{"compound": "Li₅CrBr₄Cl₄", "space_group": "Cmmm", "method": "r2SCAN+U", "magnetic moment [μB/atom]": 0.00}
{"compound": "Fe₆InGe", "space_group": "P4/mmm", "system": "+3% shear deformation between [110] and [001]", "method": "DFT-HSE06", "remark": "doubtful: it relaxed to a cell whose proportions differ from the given one's by over 8%", "magnetic moment [μB/atom]": 2.22}
{"compound": "orthorhombic EuCrO₃", "method": "r2SCAN+U", "magnetic moment [μB/atom]": 1.20}
{"compound": "cubic PbHfO₃", "method": "r2SCAN+rVV10", "magnetic moment [μB/atom]": 0.00}
{"compound": "Ti₃VC₄", "space_group": "Cmmm", "method": "DFT-r2SCAN", "magnetic moment [μB/atom]": 0.00}
{"compound": "Si₂H₂S₃", "space_group": "P4̄2₁c", "method": "r2SCAN+D4", "magnetic moment [μB/atom]": 0.00}
{"compound": "NiPSe₃", "space_group": "C2/m", "method": "r2SCAN+rVV10", "magnetic moment [μB/atom]": 0.00}
{"compound": "ordered Na₀.₅Li₀.₅FeSi₂O₆", "space_group": "C2", "method": "r2SCAN+U", "magnetic moment [μB/atom]": 0.00}
{"compound": "SrCrF₄", "space_group": "I4/mcm", "system": "ferromagnetic configuration", "method": "PBEsol+U", "magnetic moment [μB/atom]": 0.67}
{"compound": "ScSn₂Bi₃", "space_group": "Cm", "method": "r2SCAN+rVV10", "magnetic moment [μB/atom]": 0.00}
{"compound": "Bi25BO40", "space_group": "P23", "method": "DFT-r2SCAN", "magnetic moment [μB/atom]": 0.00}
{"compound": "TlCr5Se8", "space_group": "C2/m", "method": "DFT-r2SCAN", "magnetic moment [μB/atom]": 1.07}
{"compound": "Eu3SbO7", "space_group": "Cmcm", "method": "DFT-r2SCAN", "magnetic moment [μB/atom]": 1.64}
{"compound": "Ca₂Pd₂Ge", "space_group": "P4/mbm", "method": "DFT-r2SCAN", "magnetic moment [μB/atom]": 0.00}
{"compound": "Sr2Ni4Si3", "space_group": "I-4m2", "method": "PBEsol+SOC", "magnetic moment [μB/atom]": 0.07}
{"compound": "YFe₂As₂", "space_group": "I4/mmm", "method": "DFT-r2SCAN", "magnetic moment [μB/atom]": 0.00}
{"compound": "Ba₂LaCoO₆", "space_group": "Fm3̄m", "method": "vdW-DF-cx", "magnetic moment [μB/atom]": 0.20}
{"compound": "BaMoF₇", "space_group": "P2₁/m", "method": "r2SCAN+U", "magnetic moment [μB/atom]": 0.11}
{"compound": "Sr₂YZrO₆", "space_group": "P2₁/c", "method": "DFT-r2SCAN", "magnetic moment [μB/atom]": 0.10}
{"compound": "Y5CoHg4", "space_group": "P4/mmm", "method": "DFT-PBEsol", "magnetic moment [μB/atom]": 0.05}
{"compound": "zinc-blende AlAs", "space_group": "F-43m", "method": "HSEsol", "magnetic moment [μB/atom]": 0.00}
{"compound": "Fe₂CoRh", "space_group": "Fm3̄m", "method": "DFT-r2SCAN", "magnetic moment [μB/atom]": 2.31}
{"compound": "Nb₃V₈Au", "space_group": "P3m1", "method": "DFT-r2SCAN", "magnetic moment [μB/atom]": 0.08}
{"compound": "Sc₃Zr₂Al₃", "space_group": "Immm", "method": "DFT-r2SCAN", "magnetic moment [μB/atom]": 0.00}